BEEF-vdW gives Au1 Co1 O6 Y2 (R-3, rhombohedral) (remark: another spin order may be lower) a net magnetic moment of 2.0 μB/formula unit. DFT (r2SCAN) gives B3 C3 Mg2 (P6_3/mcm, hexagonal) a net magnetic moment of 0.00 μB/formula unit.